| formula | space group | functional | remark | result |
|---|---|---|---|---|
| melt-quenched amorphous Ta0.58Nb0.28Hf0.14O2.43 | - | r2SCAN+rVV10 | a learned potential made the glass | minimum thermal conductivity κ_min at 300 K from the Cahill model 0.76 W/m·K; κ_min (Cahill-Pohl, high-T limit) 0.81 W/m·K; longitudinal sound velocity 3.97 km s⁻¹; transverse elastic wave velocity 2.28 km s⁻¹ |
| RhTeY | F-43m, no. 216 | DFT (LDA) | - | ΔEf -1.18 eV/atom |